First-principles data

Calculations on Ba2Ti3Ta4O18 (P21/c, #14) with r²SCAN yield a ΔE_f of -3.30 eV per atom.
With r²SCAN, we obtain for Cr2PtN (Pmmn, #59) a ΔE_f of -0.50 eV per atom.
With LDA, we obtain for Mn2SnS4 (Cmmm, #65) a ΔE_f of -0.57 eV per atom.
With GGA-PBEsol, we obtain for NbVO5 (P4/nmm, #129) a ΔE_f of -2.58 eV per atom.
Calculations on chalcopyrite CdSnP2 with HSEsol yield a ΔE_f of -0.15 eV per atom. In experiments on it, the formation enthalpy is -89.8 kJ/mol.
Calculations on Ca2Mg2Pd15 (R-3m) with r²SCAN yield a ΔE_f of -0.38 eV per atom.
Calculations on La2O2Te (I4/mmm, #139) with RPBE yield a ΔE_f of -2.89 eV per atom.
With r²SCAN, we obtain for Sr3Ag2In7 (R-3m, #166) a ΔE_f of -0.43 eV per atom.